Computed values

## orthorhombic perovskite NaMgF3
DFT-r2SCAN results
B/G ratio: 1.66
longitudinal elastic wave velocity (vl): 6.72 km/s
transverse sound velocity: 3.88 km/s
vm: 4.31 km/s
Debye characteristic temperature: 575 K
minimum lattice thermal conductivity: 1.6 W m⁻¹ K⁻¹

## YBiS3 (space group P2_1/m, no. 11), 600 K
r2SCAN+rVV10 results
lattice heat conductivity: 1.8 W m⁻¹ K⁻¹
isotopically pure κph: 1.8 W m⁻¹ K⁻¹
phonon thermal conductivity for a grain size of 100 nm: 1.3 W m⁻¹ K⁻¹
thermal diffusivity due to phonons: 1.1 mm²/s
constant-volume volumetric heat capacity ρc_v: 1.58 MJ/(m³ K)
heat-capacity-weighted anharmonic phonon linewidth as a percentage of frequency: 4.1

## Mo3VSeTe7 (space group P3m1, no. 156), neutral vanadium-on-tellurium antisite (site 5 of 7), cell size N_atoms = 36
rev-vdW-DF2 results
remark: doubtful: the moment doesn't fit the electron count, so bands are partly filled on this k-mesh
M_tot per cell: 1.878 μ_B
largest on-site spin moment: 0.844 μ_B

## HfCoSi3 (space group Cmmm, no. 65)
DFT-r2SCAN results
5d-projected local density of states at the Fermi level per eV per hafnium atom: 0.41
3d-projected local density of states at the Fermi level per eV per cobalt atom: 0.42
3p-projected local density of states at the Fermi level per eV per silicon atom: 0.11

## TiV2Mo (space group P4/mmm, no. 123)
DFT-r2SCAN results
E_f: -0.03 eV per atom

## Ti9O2N4 (space group P-3c1, no. 165)
DFT-r2SCAN results
product of resistivity and electron mean free path along the least favourable axis: 21.1 ×10⁻¹⁶ Ω m²

## Ag6InSb (space group P4/mmm), 121Sb Mössbauer spectrum
DFT-r2SCAN results
δIS (Sb, rel. to InSb): -1.26 mm/s
Sb Mössbauer quadrupole coupling constant e²qQ: -1.24 mm/s
Vzz at the Sb nucleus: 2.83 ×10²¹ V/m²
EFG asymmetry (Sb): 0.00

## MnCo3 (space group P63/mmc), +2% biaxial strain in the (0001) plane, other dimensions held
PBEsol+DMFT results
largest local d moment surviving at long times in the paramagnet: 1.465 μ_B
largest equal-time local magnetic moment of any d shell: 2.500 μ_B
quasiparticle mass enhancement: 2.134

## C30H18 (space group C2/c, no. 15), at a pressure of 6 GPa
r2SCAN+D3(BJ) results
harmonic mean of the directional hole effective masses: 0.958 m₀

## Fm-3m HoTe(100) on R-3m CuAlO2(11-20)
r2SCAN+rVV10 with HSE06 band edges results
remark: this method failed a lab check: a barrier's change between two metals on one substrate; 4f levels left out
Schottky barrier height for electrons: 0.899 eV
Schottky barrier height for holes: 2.60 eV

## NbRu2Ni (space group P4/mmm, no. 123), Zr_Nb, 1 out of 8
DFT-PBEsol results
D(E) averaged from about 0.4 eV below to about 0.4 eV above EF: 0.856 states/eV per atom

## CuPtF6 (space group P-1)
DFT-r2SCAN results
vibrational Helmholtz energy A_vib at 50 K: 55 meV atom⁻¹
vibrational Helmholtz energy A_vib at 100 K: 53 meV atom⁻¹
vibrational Helmholtz energy A_vib at 200 K: 41 meV atom⁻¹
vibrational Helmholtz energy A_vib at 298 K: 21 meV atom⁻¹
vibrational Helmholtz energy A_vib at 600 K: -80 meV atom⁻¹
vibrational Helmholtz energy A_vib at 1000 K: -270 meV atom⁻¹

## amorphous In–Sn–S (11 at.% In, 7 at.% Sn and 82 at.% S)
r2SCAN+rVV10 results
remark: a learned potential made the glass; this method failed its lab check; its conductivities tend to be low
Allen-Feldman thermal conductivity at 100 K: 0.161 W m⁻¹ K⁻¹
Allen-Feldman thermal conductivity at 150 K: 0.179 W m⁻¹ K⁻¹
Allen-Feldman thermal conductivity at 200 K: 0.187 W m⁻¹ K⁻¹
Allen-Feldman thermal conductivity at 250 K: 0.191 W m⁻¹ K⁻¹
Allen-Feldman thermal conductivity at 400 K: 0.196 W m⁻¹ K⁻¹
Allen-Feldman thermal conductivity at 500 K: 0.198 W m⁻¹ K⁻¹

## Ca3MgPt3 (space group Cmcm)
DFT-r2SCAN results
shear modulus of elasticity: 30.0 GPa
elastic modulus (E): 78.9 GPa
Poisson's ratio ν: 0.32
D_calc: 7.72 g/cm³
bulk modulus: 71.6 GPa
universal elastic anisotropy (AU): 0.17

## Hf3ZrC4 (space group Pm-3m, no. 221), Zr_Hf⁰, cell size N_atoms = 64
DFT-r2SCAN results
average displacement of first-nearest-neighbor atoms away from the defect site: 0.014 Å
maximum host-atom displacement: 0.014 Å

## ZrAu5 (space group C2/m, no. 12)
DFT-r2SCAN results
perceptual lightness L*: 73
colour parameter a*: 3
b* value: -2
colour coordinate C* (CIELAB): 3

## Ti2Co3NiAl6 (space group I4mm, no. 107), at a pressure of 1.5 GPa
HISS results
average volume per atom: 12.5 Å³/atom

## La3Cu11 (space group Immm, no. 71)
DFT-r2SCAN results
average volume of lanthanum atoms by Bader partitioning: 21.1 Å3
average volume of copper atoms by Bader partitioning: 15.7 Å3

## CsCrF4 (space group P-62m)
r2SCAN+U and HSE06 results
remark: signs depend on the cell's orientation
piezoelectric constant e11: 0.00 C/m²

## Os2TaAl (space group Fm-3m, no. 225)
DFT-HSE06 results
computed energy band gap: 0.20 eV

## LuTi2Ga4 (space group I4/mmm, no. 139)
DFT-r2SCAN results
magnetic ordering temperature in the mean-field approximation: 322 K
Curie–Weiss temperature: 267 K
width of the magnon spectrum: 358 meV

## Fe2NiGa (space group I4/mmm, no. 139)
DFT-r2SCAN results
imaginary dielectric function ε2 (interband only) at 0.5 eV: 44
imaginary dielectric function ε2 (interband only) at 0.75 eV: 26
imaginary dielectric function ε2 (interband only) at 1 eV: 32
imaginary dielectric function ε2 (interband only) at 1.25 eV: 27
imaginary dielectric function ε2 (interband only) at 1.5 eV: 21
imaginary dielectric function ε2 (interband only) at 2 eV: 17

## GdVO4 (space group I4_1/a, no. 88), vanadium 2p3/2 core state
DFT-HSE06 results
BE relative to the VBM: 514.16 eV

## AlSnP14 (space group Pnma, no. 62)
DFT-r2SCAN results
average volume of aluminum atoms by Bader partitioning: 7.3 Å3
average volume of tin atoms by Bader partitioning: 25.6 Å3
average volume of phosphorus atoms by Bader partitioning: 21.5 Å3

## Nd3Ni13B2 (space group P6/mmm, no. 191)
DFT-r2SCAN results
shear modulus of elasticity: 74.8 GPa
elastic modulus (E): 194 GPa
Poisson's ratio ν: 0.30
D_calc: 8.64 g/cm³
bulk modulus: 160 GPa
universal elastic anisotropy (AU): 0.03
expt.: density 8.41 g/cm³ (hexagonal)

## RbIrOsO6 (space group Imma, no. 74)
DFT-r2SCAN results
E_f: -1.20 eV per atom

## Cu5In (space group P4/mmm)
DFT-r2SCAN results
product of resistivity and electron mean free path along the least favourable axis: 8.37 ×10⁻¹⁶ Ω m²

## HoAu (space group Cmcm, no. 63)
DFT-r2SCAN results
remark: 4f levels left out
computed band gap including spin-orbit coupling: 0.00 eV

## HfVGa (space group P4/nmm), (100) surface, 9.2 Å film
r2SCAN-L results
remark: doubtful: it includes the strain energy of another functional's geometry
E_surf: 2.29 J m-2

## C14H10Br3N5O4 (space group P-1, no. 2)
r2SCAN+rVV10 results
average volume per atom: 12.0 Å³/atom

## C7H6BrCl (space group Pna21)
r2SCAN+rVV10 results
Vzz at the Br nucleus: 72.8 ×10²¹ V/m²
EFG asymmetry (Br): 0.08
size of the Br NMR quadrupolar coupling CQ: 543 MHz
max. NQR freq. (Br): 272 MHz
Vzz at the Cl nucleus: 33.9 ×10²¹ V/m²
EFG asymmetry (Cl): 0.03

## amorphous silicon yttrium lanthanum oxynitride (Si0.48Y0.41La0.11O1.331N0.273)
DFT-HSE06 results
remark: a learned potential made the glass
computed Eg including tail states: 4.550 eV